First-principles data

monoclinic HfO2 (space group P2_1/c, no. 14), complex formed by a Li interstitial and a Hf vacancy by PBE0 (remark: the host may rearrange around v_Hf(-2)) → pair binding energy (V_Hf (q = -2) + Li_i (q = +1) ⇌ (V_Hf-Li_i) (q = -1), energy released on pairing) 3.19 eV
4H-CSi, complex formed by a N interstitial and C-site F by DFT (r2SCAN) (remark: F_C–N_i(+2) can rearrange into a lower defect; F_C–N_i can rearrange into a lower defect; N_i can rearrange into a lower defect) → pair binding energy (F_C (q = +2) + N_i (q = 0) ⇌ (F_C-N_i) (q = +2), energy released on pairing) 3.06 eV
GaInO4Zn (space group P2/m, no. 10), complex formed by a H interstitial and Zn-site Li, long-range-ordered alloy by hybrid DFT (HSE06) → pair binding energy (EF at the VBM, energy released on pairing) 0.27 eV, pair binding energy (EF at midgap, energy released on pairing) 0.91 eV, pair binding energy (EF at the CBM, energy released on pairing) 0.91 eV, pair binding energy (neutral defects, energy released on pairing) 3.30 eV
HfO4Zr (space group Pc, no. 7), complex formed by an O vacancy and Hf-site Y, long-range-ordered alloy by DFT (r2SCAN) → pair binding energy (Y_Hf (q = -1) + V_O (q = +2) ⇌ (Y_Hf-V_O) (q = +1), energy released on pairing) 0.66 eV, pair binding energy (Y_Hf (q = -1) + V_O (q = +1) ⇌ (Y_Hf-V_O) (q = 0), energy released on pairing) 0.54 eV, pair binding energy (Y_Hf (q = -1) + V_O (q = 0) ⇌ (Y_Hf-V_O) (q = -1), energy released on pairing) 0.08 eV, pair binding energy (Y_Hf (q = -1) + V_O (q = -2) ⇌ (Y_Hf-V_O) (q = -3), energy released on pairing) -0.13 eV
Si-I, complex formed by a substitutional N dopant and a substitutional Ga dopant by hybrid DFT (HSE06) → pair binding energy (EF at the VBM, energy released on pairing) 1.28 eV, pair binding energy (EF at midgap, energy released on pairing) 1.18 eV, pair binding energy (EF at the CBM, energy released on pairing) 0.39 eV, pair binding energy (neutral defects, energy released on pairing) 1.75 eV
monoclinic Ga2O3, complex formed by Ga-site Zr and O-site Cl by PBE0 → pair binding energy (Cl_O (q = +1) + Zr_Ga (q = +1) ⇌ (Cl_O-Zr_Ga) (q = +2), energy released on pairing) -0.81 eV